Computed values

Sn8Au3Pd2 (space group P2/m) by r²SCAN (remark: metallic, and in good metals electrons carry most of the heat) -> ratio of bulk modulus to shear modulus 3.64, longitudinal sound velocity 3.34 km s⁻¹, transverse elastic wave velocity vt 1.50 km s⁻¹, average sound speed v_avg 1.69 km s⁻¹, Debye temperature (ΘD) 175 K, minimum lattice contribution to the thermal conductivity 0.43 W m⁻¹ K⁻¹